Simulation summary

| compound | symmetry | theory | result |
|---|---|---|---|
| Ti₃Al₂Sn | No. 65 | r²SCAN | sizes of spin moments (with spin-orbit coupling, Ti) 0.47 μB |
| TlYPuCl6 | P-31c | r²SCAN+U | sizes of spin moments (with spin-orbit coupling, Pu) 5.27 μB; net spin moment (with spin-orbit coupling) 5.85 μB per formula unit |
| SnWO4 | Cmmm | r²SCAN | sizes of spin moments (with spin-orbit coupling, W) 0.26 μB |
| YHfIrO₆ | No. 163 | r²SCAN | sizes of spin moments (with spin-orbit coupling, Ir) 0.72 μB; sizes of spin moments (with spin-orbit coupling, O) 0.10 μB |
| Cs₂Na₂USe₄ | No. 12 | r²SCAN+rVV10 | sizes of spin moments (with spin-orbit coupling, U) 1.88 μB |
| Fe₃CrSn₂(PO₄)₆ | No. 146 | r²SCAN+U | sizes of spin moments (with spin-orbit coupling, Fe) 3.98 μB; sizes of spin moments (with spin-orbit coupling, Cr) 2.35 μB; net spin moment (with spin-orbit coupling) 2.00 μB per formula unit |
| Pb₂CuUS₅ | No. 36 | r²SCAN | sizes of spin moments (with spin-orbit coupling, U) 1.11 μB |
| V₃Sb(PO₄)₄ | No. 6 | r²SCAN+U | sizes of spin moments (with spin-orbit coupling, V) 1.53 μB; net spin moment (with spin-orbit coupling) 6.00 μB per formula unit |